First-principles data

When hcp lithium (+1.5% axial strain in the [0001] direction) is calculated with PBEsol, the volumetric mass density is 0.562 g/cm3. In experiments on unstrained Li (hcp, P63/mmc), the density is 0.544 g/cm³ (78 K, X-ray diffraction).
We ran r²SCAN on ZnGa2Te4 (zinc gallium telluride) in P-42m and found that its volumetric mass density is 5.55 g/cm3, its E_hull (compound itself excluded from the hull) is 8 meV per atom and its cohesion energy is 2.78 eV atom⁻¹. Experimentally, ZnGa2Te4 (defect chalcopyrite, I-4) has a density of 5.67 g/cm³ (structure uncertain).
When Ca3Pt2Au2 in R3 is calculated with r²SCAN, the volumetric mass density is 9.88 g/cm3, the cohesion energy is 4.35 eV atom⁻¹ and the density of states at the Fermi energy is 0.264 per eV per atom.
When KVO2F in Pmm2 is calculated with r²SCAN, the volumetric mass density is 3.31 g/cm3, the E_hull (compound itself excluded from the hull) is 104 meV per atom and the cohesion energy is 5.10 eV atom⁻¹.
When Cs2RbCaCl5 in Pmc21 (spin polarisation off) is calculated with r2SCAN+rVV10, the volumetric mass density is 2.89 g/cm3 and the cohesion energy is 3.73 eV atom⁻¹.
When KFePdF6 in Imma is calculated with r2SCAN+U, the volumetric mass density is 3.62 g/cm3.
When Li2SnBi in P4/mmm is calculated with PBEsol, the volumetric mass density is 6.49 g/cm3 and the density of states at the Fermi energy is 0.30 per eV per atom.
We ran PBE on ScPt2Zn in Fm-3m (spin polarisation off) and found that its volumetric mass density is 12.79 g/cm3, its cohesion energy is 4.99 eV atom⁻¹ and its density of states at the Fermi energy is 0.50 per eV per atom.
When half-Heusler ZrRhSb is calculated with r²SCAN, the volumetric mass density is 8.41 g/cm3 and the cohesion energy is 5.70 eV atom⁻¹.
When NaInS2 in R-3m is calculated with r²SCAN, the volumetric mass density is 3.99 g/cm3, the E_hull (compound itself excluded from the hull) is -72 meV per atom and the cohesion energy is 3.45 eV atom⁻¹.
When GdWRu4Si3 in P4/nmm is calculated with r²SCAN, the volumetric mass density is 10.00 g/cm3, the E_hull (compound itself excluded from the hull) is 31 meV per atom, the cohesion energy is 6.33 eV atom⁻¹ and the density of states at the Fermi energy is 0.50 per eV per atom.
We ran PBE on CaBrCl (calcium bromide chloride) in P2/m and found that its volumetric mass density is 2.45 g/cm3, its E_hull (compound itself excluded from the hull) is 5 meV per atom and its cohesion energy is 3.83 eV atom⁻¹.
When RuAsTe in P21/c is calculated with r²SCAN, the volumetric mass density is 8.44 g/cm3, the E_hull (compound itself excluded from the hull) is 136 meV per atom and the cohesion energy is 4.15 eV atom⁻¹. As measured, it has a density of 8.58 g/cm³ (arsenopyrite type, 298 K, X-ray density).
We ran r2SCAN+rVV10 on KLi2TaTe4 in I-42m and found that its volumetric mass density is 4.90 g/cm3, its E_hull (compound itself excluded from the hull) is 100 meV per atom and its cohesion energy is 3.58 eV atom⁻¹.
When CuFe(CN)3 in P-1 is calculated with r²SCAN, the volumetric mass density is 2.58 g/cm3, the E_hull (compound itself excluded from the hull) is 424 meV per atom and the cohesion energy is 5.34 eV atom⁻¹.
When Li2Hg in P6/mmm is calculated with r²SCAN, the volumetric mass density is 6.94 g/cm3, the E_hull (compound itself excluded from the hull) is 43 meV per atom, the cohesion energy is 1.49 eV atom⁻¹ and the density of states at the Fermi energy is 0.38 per eV per atom.
When LiN in Amm2 (no spin) is calculated with r²SCAN, the volumetric mass density is 1.93 g/cm3, the cohesion energy is 3.56 eV atom⁻¹ and the density of states at the Fermi energy is 0.19 per eV per atom.
We ran r2SCAN+rVV10 on karrooite (magnesium dititanate) and found that its volumetric mass density is 3.68 g/cm3, its E_hull (compound itself excluded from the hull) is 8 meV per atom and its cohesion energy is 6.55 eV atom⁻¹. Measurements on it find a density of 3.58 g/cm³.
We ran r2SCAN+rVV10 on MgThN2 in P3m1 and found that its volumetric mass density is 7.31 g/cm3, its E_hull (compound itself excluded from the hull) is 116 meV per atom and its cohesion energy is 5.84 eV atom⁻¹.
We ran r²SCAN on MgNi3Be2 in P6/mmm and found that its volumetric mass density is 5.38 g/cm3, its cohesion energy is 4.08 eV atom⁻¹ and its density of states at the Fermi energy is 0.39 per eV per atom.
When Ba2YO3Cl in P4/nmm is calculated with r²SCAN, the volumetric mass density is 5.17 g/cm3, the E_hull (compound itself excluded from the hull) is -15 meV per atom and the cohesion energy is 5.83 eV atom⁻¹.
We ran r²SCAN on YNiIn in P-62m and found that its volumetric mass density is 7.26 g/cm3, its E_hull (compound itself excluded from the hull) is 3 meV per atom, its cohesion energy is 4.27 eV atom⁻¹ and its density of states at the Fermi energy is 0.88 per eV per atom.
When VO2F in P21 is calculated with r²SCAN, the volumetric mass density is 3.33 g/cm3, the E_hull (compound itself excluded from the hull) is 8 meV per atom and the cohesion energy is 5.44 eV atom⁻¹.
When TaNbOs in Cmmm is calculated with r²SCAN, the volumetric mass density is 15.56 g/cm3 and the cohesion energy is 7.79 eV atom⁻¹.
We ran r2SCAN+rVV10 on Ra2TiO4 in Cmcm and found that its volumetric mass density is 8.22 g/cm3, its E_hull (compound itself excluded from the hull) is 29 meV per atom and its cohesion energy is 6.03 eV atom⁻¹.
We ran r²SCAN on LaCd4 in I4/mmm and found that its volumetric mass density is 7.92 g/cm3, its cohesion energy is 1.94 eV atom⁻¹ and its density of states at the Fermi energy is 0.31 per eV per atom.
We ran r²SCAN on LiSc2Be3Si3 in P63/mcm and found that its volumetric mass density is 2.64 g/cm3, its cohesion energy is 4.27 eV atom⁻¹ and its density of states at the Fermi energy is 0.40 per eV per atom.
We ran r2SCAN+rVV10 on CdBr2 (cadmium bromide) in Pnnm and found that its volumetric mass density is 5.27 g/cm3, its E_hull (compound itself excluded from the hull) is 45 meV per atom and its cohesion energy is 2.43 eV atom⁻¹. In experiments on CdBr2 (C19, R-3m), the density is 5.192 g/cm³. In experiments on CdBr2 (R-3m), the cohesive energy is 2.25 eV per atom (heats of formation).
We ran r2SCAN+rVV10 on Hf5N4Se4 in P2/m and found that its volumetric mass density is 9.43 g/cm3, its E_hull (compound itself excluded from the hull) is 65 meV per atom and its cohesion energy is 6.67 eV atom⁻¹.
When YRh3Ga2 in P-3m1 is calculated with r²SCAN, the volumetric mass density is 9.47 g/cm3, the cohesion energy is 5.16 eV atom⁻¹ and the density of states at the Fermi energy is 0.37 per eV per atom.
When SrPtGe3 in I4mm is calculated with r²SCAN, the volumetric mass density is 8.07 g/cm3, the E_hull (compound itself excluded from the hull) is -25 meV per atom, the cohesion energy is 4.48 eV atom⁻¹ and the density of states at the Fermi energy is 0.30 per eV per atom.
When TaWNb2 in Fm-3m is calculated with PBEsol, the volumetric mass density is 13.48 g/cm3, the mean distance to the closest neighbouring atom is 2.803 Å, the lattice constant a is 6.474 Å and the mean distance between the niobium site and the 8 closest atoms is 2.803 Å.